{"compound": "Pu3NpRb3Te8", "space_group": "R-3m, No. 166", "system": "237Np Mössbauer spectrum", "method": "r2SCAN+rVV10", "δ(Np) relative to NpAl2 [mm/s]": 5}